Computed values

1. monoclinic CuNi₄O₅ (C2/m), transition: Néel: PBE force theorem Curie-Weiss temperature by the force theorem -497 K
2. rhombohedral F₆MnNi (R3̄), transition: Curie: PBE force theorem Curie-Weiss temperature by the force theorem -105 K; vs experiment: Curie-Weiss temperature 44 K (LiSbF6 type)
3. orthorhombic Co₉H (Immm), transition: Curie: PBE force theorem Curie-Weiss temperature by the force theorem 1510 K, magnon bandwidth by the force theorem 684 meV, spin-wave stiffness by the force theorem 597 meV Å²
4. KPdCrF6 (Pmmm), transition: Néel: PBE force theorem Curie-Weiss temperature by the force theorem -14 K